Simulation summary

| Formula | Space group | Case | Method | Result |
|---|---|---|---|---|
| Ni3Si | Fm-3m | on the lattice of Mn3Si | r2SCAN meta-GGA | net magnetic moment μ 0.00 Bohr magnetons per atom |
| rubidium silver manganese chloride (RbAgMnCl5) | C2/c | - | r2SCAN+U+rVV10 shifted to the HSE06 gap | refractive index n (λ → ∞) 2.64; high-frequency dielectric constant ε_∞ 6.98; birefringence in the long-wavelength limit 1.867; birefringence at 589 nm 1.445; direct absorption edge (α = 1 μm⁻¹) 1.16 eV; theoretical optical absorption onset relative to E_g 0.02 eV |